DFT results

CaLa₃Ga₄ [#123] by r2SCAN meta-GGA → ε_2^inter(0.5 eV) 22, ε_2^inter(0.75 eV) 23, ε_2^inter(1 eV) 30, ε_2^inter(1.25 eV) 40, ε_2^inter(1.5 eV) 35, ε_2^inter(2 eV) 30